Simulation summary

When Ra2FeTaO6 in P4/mmm is calculated with r²SCAN+U, the net moment per formula unit is 0.00 μB.

When tetragonal Au2NbTi2 in I4/mmm is calculated with optB86b-vdW, the total magnetic moment is 0.00 μB per formula unit.

When monoclinic RuMnAs4 in P2/m is calculated with r2SCAN meta-GGA, the net moment is 0.00 μB/formula unit.

We ran r2SCAN meta-GGA on orthorhombic SnSc4SbN in Cmcm and found that its total magnetic moment per formula unit is 1.6 μB.

When monoclinic iridium diarsenide in P2/c is calculated with r2SCAN meta-GGA, the net magnetic moment is 0.00 μB per formula unit.

We ran DFT (PBE) on orthorhombic NbVO4 in Pmma (remark: another spin order may be lower) and found that its magnetic moment is 1.62 μB per formula unit.

We ran r2SCAN meta-GGA on monoclinic GaLaO2 in P2_1 and found that its net moment per formula unit is 0.00 μB.

We ran MS2 on hexagonal CrZrN2 in P-6m2 (remark: not the ground state) and found that its total magnetic moment is 2.91 μB per formula unit.